DFT results

Bi2Sb2Te3Se3 (R3m) by r²SCAN+rVV10 → Se c-axis RMS displacement at 298 K 0.120 angstrom, Se RMS displacement ⊥ c at 298 K 0.101 angstrom
Ga2Sc2AlN5 (R3m) by DFT (PBEsol) → atomic volume 9.9 Å³ per atom
In4As3Se (I-42m), dilute Mg solute by r²SCAN+rVV10 (remark: it replaces In; with a chemical potential of -0.58 eV for the replaced atom) → heat of solution with respect to the pure elemental solute -2.23 eV
filled skutterudite CeFe4P12 (Im-3), O on P's site, in the growth that favours it most by r²SCAN with HSE06 band edges → charge-state +1 formation energy (E_F at the VB maximum) 2.54 eV
ZrMn2Si2 (I4/mmm, tetragonal) by r2SCAN meta-GGA → mean ε2 over 800–2500 nm (interband only, no Drude term) 28
Ba2Zn3Al5 (P-4m2, tetragonal) by r2SCAN meta-GGA → Ba 5d partial density of states at the Fermi level per eV per Ba atom 0.69, Zn 3d partial density of states at the Fermi level per eV per Zn atom 0.011, Al 3p partial density of states at the Fermi level per eV per Al atom 0.38
W4Cr9 (R-3m, rhombohedral) by rVV10 (remark: doubtful: it includes the strain energy of another functional's geometry) → E_f 0.08 eV atom⁻¹
TlCeBr4 (C2/c, monoclinic) by r²SCAN+U → thallium 6s occupation number per atom 2.0, occupied Tl 6s band center relative to the valence band maximum -3.84 eV, thallium 6p occupation number per atom 0.7, cerium 5d occupation number per atom 1.6, cerium 4f occupation number per atom 1.2, occupied Ce 4f band center relative to the valence band maximum -0.13 eV
Ag2AuGeSe4 (I-4, tetragonal) by r²SCAN+rVV10 → germanium 4p occupation number per atom 2.2, selenium 4p occupation number per atom 4.6, mean energy of the filled selenium 4p states measured from the Fermi level -3.20 eV
In2GeTe (I-42d, tetragonal) by r²SCAN+rVV10 shifted to the HSE06 gap → long-wavelength refractive index 3.62, electronic contribution to the dielectric constant 13.1, 589 nm refractive index 4.65, zero-frequency electronic birefringence Δn(0) 0.019, Δn at 589 nm 0.156, direct absorption edge (α = 1 μm⁻¹) 0.61 eV
SiC, S migration by the interstitial mechanism, 3C, charge +2 by HSE06 hybrid DFT (remark: this method missed its lab check) → 3D migration barrier 2.49 eV
VNbCN (C2/m, monoclinic) by PBEsol+DMFT → largest local d moment surviving at long times in the paramagnet 0.210 μ_B, largest equal-time local magnetic moment of any d shell 1.775 μ_B, mass enhancement m*/m 1.251
TiFeCo2 (P4/mmm, tetragonal) by r2SCAN meta-GGA → σ_abs/V for a small spherical nanoparticle in water at λ = 400–700 nm 8.4 μm²/μm³, σ_abs/V for a small spherical nanoparticle in water at λ = 700–1350 nm 4.0 μm²/μm³
RhPSe (P213, cubic) by r²SCAN with HSE06 band edges → p-type doping limit above the VBM 0.27 eV, n-type doping limit (E_CBM − E_F) 0.04 eV
Ba2CuNiO4 (C2/m, monoclinic), ε_biax = -3% in the (001) plane by SCAN0 → computed band-gap energy 3.99 eV
CuFeCm2O6 (P21/c, monoclinic) by r²SCAN+U → principal component of the electric field gradient at the copper site 0.51 ×10²¹ V/m², η_Q(Cu) 0.73, modulus of the copper nuclear quadrupole coupling e²Qq/h 2.73 MHz, highest-frequency Cu NQR line 1.48 MHz, principal component of the electric field gradient at the iron site 1.00 ×10²¹ V/m², η_Q(Fe) 0.81
La3Au4Si4 (Immm, orthorhombic) by r2SCAN meta-GGA → interband contribution to ε_2 at 0.5 eV 34, interband contribution to ε_2 at 0.75 eV 20, interband contribution to ε_2 at 1 eV 23, interband contribution to ε_2 at 1.25 eV 30, interband contribution to ε_2 at 1.5 eV 23, interband contribution to ε_2 at 2 eV 22
C15H13FO3S (P-1, triclinic) by r²SCAN+rVV10 → energy above the convex hull 217 meV per atom, cohesive energy per atom 5.05 eV atom⁻¹, theoretical density 1.57 g/cm^3
SrCuSF (P4/nmm, tetragonal), chlorine substitutional on sulfur (Cl_S) by r²SCAN with HSE06 band edges → emission FWHM at 300 K for hole capture in charge state -1 0.46 eV
eta-AuSn4 (Ccce), Sn 3d core level, reference: white tin, in space group 141 by r2SCAN meta-GGA → electron binding energy with the Fermi level taken as zero 485.12 eV, BE shift 0.22 eV, core-level shift in the initial-state approximation 0.16 eV, screening contribution to the core-level shift 0.06 eV
SrAl2O(BO3)2 (R32, rhombohedral) by r2SCAN meta-GGA → static k value 5.3
MoO(P2O7) (C2/m, monoclinic), at 300 kelvin by r²SCAN+rVV10 → heat-carrier mean free path (median) 20 nm, thermal-conductivity-weighted median phonon group velocity 3.1 km/s, median lifetime of heat-carrying phonons 6.9 ps
Mg2BeHgZn2Te6 (C2, monoclinic), shear strain of +2.25% between the [100] and [010] directions by DD-r²SCANH → computed smallest direct gap 2.329 eV
CaSn2Pb2S5 (Imm2) by r²SCAN+rVV10 → E_f -0.98 eV atom⁻¹